LDA predicts that the Zn3SeTe2(10-10) surface (space group #186) (3.6 Å film) has a surface ionization energy of 5.53 eV. r²SCAN+rVV10 predicts that CmTeCl (space group #129) (at 600 K) has a frequency below which heat is carried in 100 nm grains (50%) of 67 cm-1 and a frequency below which heat is carried in 100 nm grains (90%) of 206 cm-1. r²SCAN predicts that Mg4ZnO5 (space group C2/m) has an isochoric specific heat at 298 K of 0.779 J/(g K). HSE06 with spin–orbit coupling gives Ag2BaGeSe2S2 (space group #5) a undoped Seebeck coefficient (best conducting, 600 K) of -158 μV/K, a undoped Seebeck coefficient (best conducting, 900 K) of -88 μV/K, a undoped Seebeck coefficient (second, 600 K) of -3 μV/K, a undoped Seebeck coefficient (second, 900 K) of 20 μV/K, a undoped Seebeck coefficient (third, 600 K) of -374 μV/K and a undoped Seebeck coefficient (third, 900 K) of -266 μV/K. r²SCAN predicts that PdSr (space group #194) has a plasma frequency of 3.08 eV, a rms Fermi velocity of 4.87 ×10⁵ m/s, a resistivity times mean free path of 27.5 ×10⁻¹⁶ Ω m², a lowest plasma frequency of 2.46 eV, a highest plasma frequency of 4.05 eV and a resistivity times mean free path along best axis of 15.5 ×10⁻¹⁶ Ω m². LDA gives CuInS2 (space group #156) (on the lattice of YCuS2) a computed band gap of 0.16 eV. When unstrained CuInS2 (chalcopyrite, I-42d) is measured, the band gap is 1.53 eV. r²SCAN gives RhRuSrSb2 (space group #119) a mean Bader charge (Sr) of 1.42 e, a mean Bader charge (Ru) of -0.47 e, a mean Bader charge (Rh) of -0.63 e and a mean Bader charge (Sb) of -0.16 e. r²SCAN predicts that In2Hf6N (space group #164) has a log moment slope with log volume of 0.21 and a hydrostatic bulk modulus of 128 GPa. HISS predicts that Al3Ti (space group #47) (on the lattice of NiAl3) has a density of states within about 0.2 eV of the Fermi level of 0.359 states/eV per atom and a mean Fermi velocity of 4.506 10⁵ m/s. r²SCAN predicts that SnCe2H2 (space group #139) has an electrons per atom (filled shells, Sn 5p) of 2.8, a band centre from the Fermi level (filled shells, Sn 5p) of -1.57 eV, an electrons per atom (filled shells, H 1s) of 1.1 and a band centre from the Fermi level (filled shells, H 1s) of -4.71 eV. r²SCAN+rVV10 gives glassy IGZO (In:Ga:Zn = 47:37:16) (remark: a learned potential made the glass) a harmonic heat capacity (500 K) of 0.483 J/(g K) and a harmonic heat capacity (600 K) of 0.497 J/(g K). r²SCAN shifted to the HSE06 gap predicts that Ca2Al3O8H3 (space group #64) has a refractive index at long wavelengths of 1.61, an electronic permittivity of 2.60, a refractive index at 589 nm of 1.63, a birefringence at long wavelengths of 0.005, a birefringence at 589 nm of 0.005 and a Abbe number of 65. In the lab, Ca2Al3O8H3 (orthorhombic) shows a refractive index of 1.627 (at 589 nm, mean index). In the lab, Ca2Al3O8H3 (phase not stated) shows a size of the birefringence of 0.005 (biaxial, nZ - nX). r²SCAN+rVV10 predicts that PdBaAs (space group #194) has a unscreened plasma energy of free electrons of 4.32 eV, a least unscreened plasma energy over polarisations of 1.15 eV, a lowest plasmon of 2.98 eV, a width of clear window above plasmon of 0.00 eV and a sunlight absorbed by an opaque piece of 50 %. r²SCAN with HSE06 band edges gives O on P's site in chalcopyrite ZnSiP2 (space group I-42d) a transition level above valence band (+1/-1) of 1.59 eV and a transition level below conduction band (+1/-1) of 0.40 eV. r²SCAN+rVV10 predicts that Zn2CdTe3 (space group #9) has a field gradient Vzz (Cd) of 0.90 ×10²¹ V/m² and a field gradient's asymmetry (Cd) of 0.48. HSE06+D3 predicts that chalcopyrite ZnGeP2 has an energy of formation of -0.26 eV per atom. In the lab, it shows a formation enthalpy of -96.7 kJ/mol. r²SCAN gives Co2Hf2Sc3 (space group #12) a quadrupole coupling size (Co) of 68.2 MHz and a highest NQR line (Co) of 14.0 MHz. r²SCAN predicts that Al3Pt4Ca2Si (space group #115) has a permittivity at 633 nm (ε1) of -12 and a permittivity at 633 nm (ε2) of 14. r²SCAN predicts that Pt2Rh (space group #164) has an elastic constant (C11) of 390 GPa, an elastic constant (C12) of 195 GPa, an elastic constant (C13) of 162 GPa, an elastic constant (C33) of 401 GPa, an elastic constant (C44) of 84.7 GPa and an elastic constant (C14) of -24.7 GPa. HSE06 predicts that HgFrF3 (space group #221) has a computed least direct gap of 4.40 eV, a computed band gap with spin-orbit coupling of 2.25 eV and a computed least direct gap with spin-orbit coupling of 3.88 eV. r²SCAN+U predicts that CrNbO4 (space group P2/c) has a mean electron mass of 1.70 electron masses. DD-RSH-CAM predicts that a Sb atom occupying a Ge lattice site in ZrGe2O6 (space group #15) has a transition level above valence band (+1/-1) of 5.28 eV and a transition level below conduction band (+1/-1) of 2.91 eV. r²SCAN+rVV10 with HSE06 band edges gives a vacant In site in GaInS3 (space group #36) (in the growth that favours it most) (remark: further charges may be stable) a formation energy with Fermi level at valence band top (charge -3) of 7.13 eV. r²SCAN predicts that β-HgB4O7 has a hole mass (along c) of 1.8 m_e and a hole mass (along b) of 4.3 m_e. r²SCAN+rVV10 predicts that Ge2SiAs3 (space group C2/m) has an elastic constant (C46) of 16.0 GPa. HSE12s gives Ni2CoTa (space group #123) an elastic constant C33 of 411.3 GPa, an elastic constant C44 of 140.9 GPa, a Poisson's ratio (Hill average) of 0.294, a longitudinal speed of sound in a polycrystal of 5.766 km/s, a transverse speed of sound in a polycrystal of 3.117 km/s and an elastic Debye temperature of 457.3 K. PBEsol predicts that Bi2Sr2O7 (space group #74) (-1.6% uniaxial strain along [001]) has an energy relative to the unstrained cell of 1.898 meV/atom and a uniaxial stress, positive in tension of -2.532 GPa. r²SCAN gives CuCoY3 (space group #12) an elastic constant (C11) of 86.1 GPa, an elastic constant (C12) of 18.1 GPa, an elastic constant (C13) of 38.3 GPa, an elastic constant (C22) of 86.4 GPa, an elastic constant (C23) of 39.0 GPa and an elastic constant (C33) of 96.7 GPa. r²SCAN+U predicts that Ni2O3 (space group #11) has a density of 5.43 g/cm³, an energy above competing phases of 149 meV/atom and a states at Fermi level of 0.21 per eV per atom. As measured, Ni2O3 (phase not stated) has a density of 4.83 g/cm³. r²SCAN+rVV10 predicts that P63mc GaN(10-10) on R-3c AlF3(01-12) has a work of separation of 0.990 J/m², a shortest distance across of 1.89 Å and an interface dipole of -1.80 eV. r²SCAN predicts that Zn3Ag (space group #25) has a unscreened plasma energy of free electrons of 8.77 eV, a least unscreened plasma energy over polarisations of 8.70 eV, a lowest plasmon of 11.50 eV, a plasmonic quality −ε1/ε2 at 633 nm of 0.20, a sunlight absorbed by an opaque piece of 24 % and a daylight through a 10 nm film of 13 %. r²SCAN shifted to the HSE06 gap gives Ca3As2F (space group #15) a refractive index at long wavelengths of 2.59, an electronic permittivity of 6.69, a refractive index at 589 nm of 2.93, a birefringence at long wavelengths of 0.268, a birefringence at 589 nm of 0.566 and an onset of direct absorption at 1 per μm of 1.63 eV.